First-principles data

With r2SCAN, we obtain for bcc Pd a mean Bader atomic volume of palladium of 15.0 Å^3.

Calculations on C$_6$H$_8$ClNO [P2$_1$/c, No. 14] with r2SCAN+rVV10 yield a mean Bader atomic volume of carbon of 10.3 Å^3, a mean Bader atomic volume of hydrogen of 4.4 Å^3, a mean Bader atomic volume of oxygen of 17.2 Å^3, a mean Bader atomic volume of nitrogen of 12.7 Å^3 and a mean Bader atomic volume of chlorine of 34.9 Å^3.